When Rb2PtSe2 [#71] ((100) in-plane biaxial strain of +3.6%, no out-of-plane cell relaxation) is calculated with GGA-PBEsol, the lowest ω_opt(Γ) (< 0 if imaginary) is 43.44 cm-1, the ⟨ε∞⟩ is 5.919 and the orientationally averaged refractive index in the long-wavelength limit is 2.433.